DFT results

r2SCAN+U predicts that Mo2ZnO4 in P-1 has a spontaneous polarization P_s of 0.0 μC/cm2. DFT-r2SCAN predicts that SnBa3O4 in Pmn2_1 has a spontaneous polarization P_s of 27.4 μC/cm2, an upper limit of the energy barrier to polarisation reversal of 71.4 meV per atom, an upper bound to the double-well depth of the polar distortion of 71.4 meV per atom, an upper limit of the intrinsic coercive field of 33.8 MV/cm and a nonpolar reference energy per atom above the polar state of 71.4 meV per atom. DFT-r2SCAN predicts that Al4Y2Sr6O15 in C2 has a spontaneous polarization P_s of 2.7 μC/cm2, an upper limit of the energy barrier to polarisation reversal of 20.6 meV per atom, an upper bound to the double-well depth of the polar distortion of 20.6 meV per atom, an upper limit of the intrinsic coercive field of 132 MV/cm and a nonpolar reference energy per atom above the polar state of 20.6 meV per atom. r2SCAN+U, at 0 K, by one route predicts that molybdic oxide in Pna2_1 has a spontaneous polarization P_s of 59.0 μC/cm2.